r2SCAN+rVV10 run on ErNa3Br6 [C2, No. 5] (remark: 4f levels left out) finished: energy above the hull (EAH) = 3 meV per atom, theoretical density = 4.00 g/cc
r²SCAN run on PtCuAgF6 [P4_2nm, No. 102] finished: energy above the hull (EAH) = 119 meV per atom, cohesive energy Ec = 3.40 eV per atom, theoretical density = 6.42 g/cc, heat of formation with spin-orbit effects included = -1.446 eV per atom
r2SCAN+rVV10 run on Na2TbAcSe4 [P2/m] (remark: 4f levels left out) finished: energy above the hull (EAH) = 23 meV per atom, theoretical density = 5.61 g/cc, heat of formation with spin-orbit effects included = -1.963 eV per atom
r²SCAN run on CuAc2O4 [I4/mmm, No. 139] finished: energy above the hull (EAH) = 0.0 meV per atom, cohesive energy Ec = 6.02 eV per atom, theoretical density = 9.46 g/cc, heat of formation with spin-orbit effects included = -2.824 eV per atom
r²SCAN run on Ba3SrIr2O9 [C2/c] finished: energy above the hull (EAH) = 13 meV per atom, cohesive energy Ec = 5.32 eV per atom, theoretical density = 7.38 g/cc, heat of formation with spin-orbit effects included = -2.145 eV per atom
r2SCAN+rVV10 run on Sb2AsP [Cm, No. 8] finished: energy above the hull (EAH) = 57 meV per atom, cohesive energy Ec = 3.00 eV per atom, theoretical density = 5.50 g/cc, heat of formation with spin-orbit effects included = 0.055 eV per atom
r2SCAN+U+rVV10 run on VCdTlBr6 [C2, No. 5] finished: energy above the hull (EAH) = 50 meV per atom, theoretical density = 4.90 g/cc, heat of formation with spin-orbit effects included = -0.967 eV per atom
r2SCAN+U run on AlCeK2Si4O12 [C2/c, No. 15] finished: energy above the hull (EAH) = 0.0 meV per atom, theoretical density = 2.96 g/cc
r2SCAN+rVV10 run on C22H20CdN6O10 [P-1, No. 2] finished: energy above the hull (EAH) = 179 meV per atom, cohesive energy Ec = 5.08 eV per atom, theoretical density = 1.91 g/cc
r2SCAN+U run on K4U3NpO12 [Im-3m] finished: energy above the hull (EAH) = 10 meV per atom, theoretical density = 6.77 g/cc
r2SCAN+U run on Co2V2O11Se2 [P2_1/m, No. 11] finished: energy above the hull (EAH) = 0.0 meV per atom, theoretical density = 4.14 g/cc
r2SCAN+U run on Pu3Ba4LiO12 [C2/m, No. 12] finished: energy above the hull (EAH) = 0.0 meV per atom, theoretical density = 7.59 g/cc
r2SCAN+rVV10 run on ScLa3K4Te8 [R-3m, No. 166] finished: energy above the hull (EAH) = 21 meV per atom, cohesive energy Ec = 4.20 eV per atom, theoretical density = 4.61 g/cc, heat of formation with spin-orbit effects included = -1.653 eV per atom
r²SCAN run on half-Heusler SnIrTa finished: energy above the hull (EAH) = 0.0 meV per atom, cohesive energy Ec = 6.73 eV per atom, theoretical density = 13.75 g/cc, heat of formation with spin-orbit effects included = -0.625 eV per atom
r2SCAN+rVV10 run on PbTlSeCl [R3m, No. 160] finished: energy above the hull (EAH) = 55 meV per atom, cohesive energy Ec = 3.25 eV per atom, theoretical density = 7.12 g/cc, heat of formation with spin-orbit effects included = -0.793 eV per atom
r2SCAN+U run on Co3Cu3Te2O16 [P1, No. 1] (remark: One compound that might be among its lowest competing phases, Cu5Co19O32 (structure by analogy, space group R3m, with 56 atoms in its primitive cell), went uncalculated, so the energy above the hull may be too low) finished: energy above the hull (EAH) = 115 meV per atom
r2SCAN+rVV10 run on FrSnSb [P63mc] finished: energy above the hull (EAH) = 0.0 meV per atom, theoretical density = 6.13 g/cc, heat of formation with spin-orbit effects included = -0.416 eV per atom
r²SCAN run on PuSc2Li3Se6 [C2/m, No. 12] finished: energy above the hull (EAH) = 10 meV per atom, cohesive energy Ec = 4.40 eV per atom, theoretical density = 5.23 g/cc, heat of formation with spin-orbit effects included = -1.789 eV per atom
r2SCAN+rVV10 run on SnGeSe2 [Pmc21] finished: energy above the hull (EAH) = 21 meV per atom, cohesive energy Ec = 3.57 eV per atom, theoretical density = 5.73 g/cc, heat of formation with spin-orbit effects included = -0.333 eV per atom
r²SCAN run on Li4NH [I4_1/a, No. 88] finished: energy above the hull (EAH) = 0.0 meV per atom, cohesive energy Ec = 2.70 eV per atom, theoretical density = 1.24 g/cc
r2SCAN+rVV10 run on ThAu2K2Te4 [C2/m, No. 12] finished: energy above the hull (EAH) = 27 meV per atom, cohesive energy Ec = 3.85 eV per atom, theoretical density = 6.92 g/cc, heat of formation with spin-orbit effects included = -0.971 eV per atom
r²SCAN run on HfMg2BiO6 [R3, No. 146] finished: energy above the hull (EAH) = 77 meV per atom, cohesive energy Ec = 5.50 eV per atom, theoretical density = 7.39 g/cc, heat of formation with spin-orbit effects included = -2.534 eV per atom
r2SCAN+U run on cubic MnZrF6 [Fm-3m] finished: energy above the hull (EAH) = 17 meV per atom, theoretical density = 3.08 g/cc [measured: density 3.177 g/cm³ (cubic, ordered ReO3 type, X-ray density)]
r2SCAN+U run on Mn3SbP4O16 [Pm, No. 6] finished: energy above the hull (EAH) = 77 meV per atom, theoretical density = 3.86 g/cc, heat of formation with spin-orbit effects included = -2.230 eV per atom
r²SCAN run on AlMnSm3S7 [P6_3, No. 173] (remark: 4f levels left out) finished: energy above the hull (EAH) = 0.0 meV per atom, theoretical density = 4.86 g/cc, net magnetic moment excluding 4f moments = 0.00 μB per formula unit
r²SCAN run on Rb2Pd3PtO6 [R-3m] finished: energy above the hull (EAH) = 0.0 meV per atom, cohesive energy Ec = 3.98 eV per atom, theoretical density = 6.08 g/cc, heat of formation with spin-orbit effects included = -0.941 eV per atom
r²SCAN run on Rh2CeNa3S6 [C2/m, No. 12] finished: energy above the hull (EAH) = 72 meV per atom, cohesive energy Ec = 4.24 eV per atom, theoretical density = 4.29 g/cc
r²SCAN run on CmIrH6 [R-3m, No. 166] finished: energy above the hull (EAH) = 0.0 meV per atom, cohesive energy Ec = 3.62 eV per atom, theoretical density = 10.54 g/cc, total moment μ_tot = 0.00 μB per formula unit, heat of formation with spin-orbit effects included = -0.493 eV per atom
r2SCAN+U run on Cs2Ni3PuF12 [C2/m] finished: energy above the hull (EAH) = 39 meV per atom, theoretical density = 5.10 g/cc
r²SCAN run on LiYbC2O6 [C2/c, No. 15] finished: energy above the hull (EAH) = 0.0 meV per atom, cohesive energy Ec = 5.76 eV per atom, theoretical density = 4.95 g/cc, heat of formation with spin-orbit effects included = -2.180 eV per atom
r2SCAN+rVV10 run on P4O9 [R-3c, No. 167] finished: energy above the hull (EAH) = 48 meV per atom, cohesive energy Ec = 5.11 eV per atom, theoretical density = 2.79 g/cc
r2SCAN+rVV10 run on Fr3H2I [P-3m1, No. 164] finished: energy above the hull (EAH) = 44 meV per atom, theoretical density = 5.41 g/cc, heat of formation with spin-orbit effects included = -0.688 eV per atom